crystal & symmetry & functional & remark & result \\
\hline
orthorhombic YPdAg & #51 & r2SCAN meta-GGA & - & unit-cell volume (6 atoms) 128.7 Å³ \\
tetragonal SrNiSi & #129 & MACE-MPA-0 (machine-learned potential) & - & unit-cell volume 137.0 Å³; number of formula units Z 2; volume per atom 22.83 Å³ \\
V2MoAl & Immm & DFT (PBEsol) & - & unit-cell volume (Z = 2) 111.2 Å³ \\
BaSrPt2Al12 & I4/mmm & DFT (PBEsol) & - & unit-cell volume 642.6 Å³; number of formula units Z 2 \\
Al2Se2Te & R3m & PBE+D3(BJ) & - & unit-cell volume (hexagonal axes, 15 atoms) 340.6 Å³ \\
orthorhombic Pb3Ge2Se2Te3 & #44 & r²SCAN+rVV10 & - & unit-cell volume 593.6 Å³; number of atoms in the cell 20; volume per atom 29.68 Å³ \\
monoclinic C6H4O4 & #14 & r²SCAN+D3(BJ) & - & unit-cell volume 271.5 Å³; number of formula units Z 2 \\
orthorhombic CrMo2Pt6Zn3 & #65 & DFT (PBEsol) & not the ground state & unit-cell volume 341.5 Å³; number of formula units Z 2; volume per atom 14.23 Å³ \\